First-principles data

Q: What does DFT (r2SCAN) give for BaSr2Au [R-3m, rhombohedral]?
A: The formation energy relative to the convex hull is 42 meV/atom, the cohesive energy per atom is 2.67 eV/atom, the density of states at the Fermi level is 0.41 per eV per atom, the band-structure Sommerfeld coefficient γ_band is 3.92 mJ/(mol K²), the D_calc is 4.33 g cm⁻³ and the ΔEf with SOC is -0.406 eV/atom.

Q: What does DFT (r2SCAN) give for Sc2RhPt3Si4 [P-4m2, tetragonal]?
A: The formation energy relative to the convex hull is 34 meV/atom, the cohesive energy per atom is 5.98 eV/atom, the density of states at the Fermi level is 0.39 per eV per atom, the band-structure Sommerfeld coefficient γ_band is 9.3 mJ/(mol K²), the D_calc is 9.25 g cm⁻³ and the ΔEf with SOC is -1.058 eV/atom.

Task: estimate the r²SCAN+rVV10 result for NbTcSe4 [Cm, monoclinic].
Answer: formation energy relative to the convex hull 58 meV/atom, cohesive energy per atom 4.78 eV/atom, density of states at the Fermi level 0.36 per eV per atom, band-structure Sommerfeld coefficient γ_band 5.10 mJ/(mol K²) and D_calc 6.62 g cm⁻³

Q: What does DFT (r2SCAN) give for Y2NiRu [P4/mmm, tetragonal]?
A: The formation energy relative to the convex hull is 0.0 meV/atom, the cohesive energy per atom is 5.15 eV/atom, the density of states at the Fermi level is 0.37 per eV per atom, the band-structure Sommerfeld coefficient γ_band is 3.52 mJ/(mol K²) and the D_calc is 7.24 g cm⁻³.

Task: estimate the r²SCAN+U+rVV10 result for CuMnBr4 [P2, monoclinic].
Answer: formation energy relative to the convex hull 52 meV/atom, density of states at the Fermi level 0.11 per eV per atom, band-structure Sommerfeld coefficient γ_band 1.56 mJ/(mol K²) and D_calc 4.78 g cm⁻³

Q: What does DFT (r2SCAN) give for Ta4Mo [I4/mmm, tetragonal]?
A: The formation energy relative to the convex hull is 20 meV/atom, the cohesive energy per atom is 7.57 eV/atom, the density of states at the Fermi level is 1.08 per eV per atom, the band-structure Sommerfeld coefficient γ_band is 12.80 mJ/(mol K²), the D_calc is 15.58 g cm⁻³ and the ΔEf with SOC is -0.087 eV/atom.

Q: What does r²SCAN+U give for Li5Cr2O8 [P-1, triclinic]?
A: The formation energy relative to the convex hull is 47 meV/atom, the density of states at the Fermi level is 0.36 per eV per atom, the band-structure Sommerfeld coefficient γ_band is 12.6 mJ/(mol K²) and the D_calc is 2.55 g cm⁻³.

Task: estimate the DFT (r2SCAN) result for Y2RuRh [Fm-3m, cubic].
Answer: formation energy relative to the convex hull 9 meV/atom, cohesive energy per atom 5.60 eV/atom, density of states at the Fermi level 0.48 per eV per atom, band-structure Sommerfeld coefficient γ_band 4.52 mJ/(mol K²) and D_calc 8.06 g cm⁻³

Q: What does DFT (r2SCAN) give for ordered SrCuSb0.5P0.5 [P-6m2, hexagonal]?
A: The formation energy relative to the convex hull is 52 meV/atom, the cohesive energy per atom is 3.73 eV/atom, the density of states at the Fermi level is 0.10 per eV per atom, the band-structure Sommerfeld coefficient γ_band is 0.75 mJ/(mol K²), the D_calc is 5.36 g cm⁻³ and the ΔEf with SOC is -0.845 eV/atom.

Q: What does DFT (r2SCAN) give for Zr2Ga [P6_3/mmc, hexagonal]?
A: The formation energy relative to the convex hull is 40 meV/atom, the cohesive energy per atom is 5.23 eV/atom, the density of states at the Fermi level is 0.94 per eV per atom, the band-structure Sommerfeld coefficient γ_band is 6.63 mJ/(mol K²) and the D_calc is 6.99 g cm⁻³.

Task: estimate the DFT (r2SCAN) result for Mg12In5Ga2 [C2/m, monoclinic].
Answer: formation energy relative to the convex hull 76 meV/atom, cohesive energy per atom 2.08 eV/atom, density of states at the Fermi level 0.33 per eV per atom, band-structure Sommerfeld coefficient γ_band 14.8 mJ/(mol K²) and D_calc 3.92 g cm⁻³

Task: estimate the DFT (r2SCAN) result for ZrTa2Mn3 [P4/mmm, tetragonal].
Answer: formation energy relative to the convex hull 102 meV/atom, cohesive energy per atom 5.24 eV/atom, density of states at the Fermi level 0.59 per eV per atom, band-structure Sommerfeld coefficient γ_band 8.40 mJ/(mol K²), D_calc 11.63 g cm⁻³ and ΔEf with SOC -0.038 eV/atom